{"formula": "CaZn2Sb2", "sg": "P-3m1", "xc": "PET-OMat-S (machine-learned potential)", "unit cell volume (5 atoms) [Å³]": 130.9, "volume per atom [Å³]": 26.18}
{"formula": "MgCrMoO4 (magnesium chromium molybdenum oxide)", "sg": "P4122, No. 91", "xc": "r2SCAN+U", "unit cell volume (Z = 4) [Å³]": 314.2}
{"formula": "Al2S3 (aluminum sulfide)", "sg": "Imm2, No. 44", "xc": "DFT-LDA", "unit cell volume (Z = 2) [Å³]": 204.8}
{"formula": "ScIn7", "sg": "P4/mmm", "xc": "r²SCAN", "unit cell volume (8 atoms) [Å³]": 196.6, "volume per atom [Å³]": 24.57}
{"formula": "ZrCdIn2 intermetallic", "sg": "P4/mmm, No. 123", "xc": "GGA-PBEsol", "unit cell volume [Å³]": 83.80, "number of formula units Z": 1}
{"formula": "Ca3Mg2Al intermetallic", "sg": "P4/mmm, No. 123", "xc": "PET-MAD-S 1.6 (machine-learned potential)", "unit cell volume [Å³]": 177.6, "number of atoms in the cell": 6, "volume per atom [Å³]": 29.60}
{"formula": "Cd2Cl3Br", "sg": "Pmm2, No. 25", "xc": "HSE06+D3(BJ)", "unit cell volume [Å³]": 154.7, "number of formula units Z": 1, "volume per atom [Å³]": 25.79}
{"formula": "C15 ZrZn2", "xc": "PET-MAD-S 1.6 (machine-learned potential)", "unit cell volume (Z = 8) [Å³]": 393.7}
{"formula": "Ti4AlC2As", "sg": "P-6m2", "xc": "r²SCAN", "unit cell volume [Å³]": 108.7, "number of formula units Z": 1, "volume per atom [Å³]": 13.59}
{"formula": "GaSiGe2C3N", "sg": "Pm, No. 6", "xc": "HSE", "unit cell volume (Z = 1) [Å³]": 90.65}
{"formula": "Cr(IO3)(SeO3)", "sg": "P3, No. 143", "xc": "r2SCAN+U", "unit cell volume (27 atoms) [Å³]": 372.3}
{"formula": "In2SiGeO6", "sg": "P31m, No. 157", "xc": "HSE", "unit cell volume [Å³]": 140.6, "number of formula units Z": 1, "volume per atom [Å³]": 14.06}
{"formula": "Mg6Zr4As3Se7", "sg": "P-3m1, No. 164", "xc": "r2SCAN+rVV10", "unit cell volume [Å³]": 405.4, "number of atoms in the cell": 20}
{"formula": "LiAg intermetallic", "sg": "R-3m, No. 166", "xc": "PET-OMat-S (machine-learned potential)", "unit cell volume (hexagonal axes) [Å³]": 99.79, "number of atoms in the cell": 6}
{"formula": "Ni3In2", "sg": "P-3m1", "xc": "MS0", "unit cell volume (Z = 1) [Å³]": 76.05, "volume per atom [Å³]": 15.21}
{"formula": "MgCd3Se3Te", "sg": "Amm2, No. 38", "xc": "GGA-PBEsol", "unit cell volume [Å³]": 466.8, "number of formula units Z": 2, "volume per atom [Å³]": 29.18}
{"formula": "TiSiO4", "sg": "Cmmm", "xc": "r²SCAN", "unit cell volume (12 atoms) [Å³]": 109.3}
{"formula": "HfTi3As2 (hafnium titanium arsenide)", "sg": "I4mm, No. 107", "xc": "r²SCAN", "unit cell volume [Å³]": 199.4, "number of formula units Z": 2, "volume per atom [Å³]": 16.62}
{"formula": "Ag8InSn2 intermetallic", "sg": "C2/m, No. 12", "xc": "r²SCAN", "unit cell volume (Z = 2) [Å³]": 417.9}
{"formula": "Cu4NiAg intermetallic", "sg": "Amm2, No. 38", "xc": "PET-OMat-S (machine-learned potential)", "unit cell volume (12 atoms) [Å³]": 151.0}
{"formula": "Zr2MoAu intermetallic", "sg": "P4/mmm, No. 123", "xc": "PET-MAD-S 1.6 (machine-learned potential)", "unit cell volume [Å³]": 77.26, "number of formula units Z": 1, "volume per atom [Å³]": 19.32}
{"formula": "LaYO3 (lanthanum yttrium oxide)", "sg": "R-3, No. 148", "xc": "HSE", "unit cell volume (hexagonal axes, 240 atoms) [Å³]": 3965}
{"formula": "W3MoS4Se4", "sg": "P-6m2, No. 187", "xc": "GFN1-xTB (tight binding)", "unit cell volume (12 atoms) [Å³]": 215.7}
{"formula": "Ca2TaRu2 intermetallic", "sg": "I4/mmm, No. 139", "xc": "r²SCAN", "unit cell volume [Å³]": 212.9, "number of formula units Z": 2, "volume per atom [Å³]": 21.29}
{"formula": "Sc2IrCo intermetallic", "sg": "P4/mmm, No. 123", "xc": "N12", "unit cell volume [Å³]": 62.09, "number of atoms in the cell": 4}
{"formula": "SrCaO2", "sg": "Pnma", "xc": "rigid-ion Morse (force field)", "unit cell volume [Å³]": 254.8, "number of atoms in the cell": 16}
{"formula": "Cs2Hf11TaTe8", "sg": "Cmmm", "xc": "r2SCAN+rVV10", "unit cell volume (44 atoms) [Å³]": 1272, "volume per atom [Å³]": 28.90}
{"formula": "NbZrSi2O8", "sg": "I-4m2, No. 119", "xc": "MACE-MPA-0 (machine-learned potential)", "unit cell volume [Å³]": 266.6, "number of formula units Z": 2}
{"formula": "Fr6H2BrCl3", "sg": "Cm, No. 8", "xc": "PET-MAD-S 1.6 (machine-learned potential)", "unit cell volume (Z = 2) [Å³]": 973.3}
{"formula": "SrZrP2O8", "sg": "P-3, No. 147", "xc": "BLYP", "unit cell volume (Z = 1) [Å³]": 179.8}
{"formula": "ScPtSi", "sg": "I41md", "xc": "r²SCAN", "unit cell volume [Å³]": 217.3, "number of formula units Z": 4, "volume per atom [Å³]": 18.11}
{"formula": "Ag2SnTeSe2", "sg": "Cmc21, No. 36", "xc": "r2SCAN+rVV10", "unit cell volume (Z = 4) [Å³]": 699.8}